First-principles data

Formula  Space group  Case  Theory  E(0/+) - E<sub>VBM</sub> [eV]  E<sub>CBM</sub> - E(0/+) [eV]  E(-/0) - E<sub>VBM</sub> [eV]  E<sub>CBM</sub> - E(-/0) [eV]
Tl<sub>3</sub>Cu<sub>3</sub>Ta<sub>2</sub>S<sub>8</sub>  C2  Pb<sub>Tl</sub> defect, crystallographic site 4c, frac. coords. [0.18, 0.51, 0.21]  HSE06  2.17  0.45  2.24  0.37